Computed values

At the B3LYP-D3(BJ) saddle energies with OrbMol vibrations in transition-state theory and a hole-coating simulation level, SiMe3(OiPr), 220 °C shows a log10 of the exposure that coats the hole, in Pa·s of 13.2 and a log10 of the slower surface's coated share of -2.74.